DFT results

Crystal & Space group & Functional & Result \\
\hline
NbOBr2 & C2 & r2SCAN+rVV10 & quadrupole coupling size (O) 1.51 MHz; highest NQR line (O) 0.450 MHz \\
CsTc(SO$_4$)$_2$ & P-3 & r2SCAN & quadrupole coupling size (Tc) 62.4 MHz; highest NQR line (Tc) 10.4 MHz; field gradient Vzz (S) -3.02 ×10²¹ V/m²; field gradient's asymmetry (S) 0.35; quadrupole coupling size (S) 5.06 MHz; highest NQR line (S) 2.58 MHz \\
Ti$_2$BiAs & P6$_3$/mmc & r2SCAN & quadrupole coupling size (Bi) 204 MHz; highest NQR line (Bi) 34.0 MHz; field gradient Vzz (As) 1.81 ×10²¹ V/m²; field gradient's asymmetry (As) 0.00; quadrupole coupling size (As) 13.6 MHz; highest NQR line (As) 6.80 MHz \\
HfTaMn$_2$Ir$_2$Al$_2$ & P-4m2 & r2SCAN & quadrupole coupling size (Ta) 86.1 MHz; field gradient Vzz (Mn) 1.62 ×10²¹ V/m²; field gradient's asymmetry (Mn) 0.96; quadrupole coupling size (Mn) 12.9 MHz; highest NQR line (Mn) 3.44 MHz \\
MgZnO2 & I-42d & r2SCAN & quadrupole coupling size (Zn) 0.266 MHz; highest NQR line (Zn) 0.080 MHz; field gradient Vzz (O) -3.58 ×10²¹ V/m²; field gradient's asymmetry (O) 0.93; quadrupole coupling size (O) 2.22 MHz; highest NQR line (O) 0.593 MHz \\
Rb3CaMg2F9 & P-3m1 & r2SCAN & quadrupole coupling size (Mg) 0.392 MHz; highest NQR line (Mg) 0.118 MHz \\
ZrS & P6$_3$/mmc & r2SCAN & quadrupole coupling size (S) 5.30 MHz; highest NQR line (S) 2.65 MHz \\
Rb$_2$AgMnS$_4$ & Fddd & r2SCAN+rVV10 & quadrupole coupling size (S) 13.2 MHz; highest NQR line (S) 7.34 MHz \\
C$_4$H$_{10}$Cl$_2$CuN$_2$O$_4$ & C2/c & r2SCAN+rVV10 & quadrupole coupling size (Cu) 66.0 MHz; highest NQR line (Cu) 33.3 MHz; field gradient Vzz (Cl) 11.2 ×10²¹ V/m²; field gradient's asymmetry (Cl) 0.01; quadrupole coupling size (Cl) 22.2 MHz; highest NQR line (Cl) 11.1 MHz \\
LiAg$_2$VO$_4$ & I-4 & r2SCAN & quadrupole coupling size (V) 0.185 MHz; highest NQR line (V) 0.040 MHz; field gradient Vzz (O) -2.03 ×10²¹ V/m²; field gradient's asymmetry (O) 0.82; quadrupole coupling size (O) 1.26 MHz; highest NQR line (O) 0.342 MHz \\
sillimanite-type LiZn(SO$_4$)F & - & r2SCAN & quadrupole coupling size (Zn) 10.8 MHz; highest NQR line (Zn) 2.90 MHz; field gradient Vzz (S) -0.63 ×10²¹ V/m²; field gradient's asymmetry (S) 0.63; quadrupole coupling size (S) 1.06 MHz; highest NQR line (S) 0.563 MHz \\
Ba$_2$SrIr & Immm & r2SCAN+rVV10 & quadrupole coupling size (Sr) 68.3 MHz; highest NQR line (Sr) 11.4 MHz \\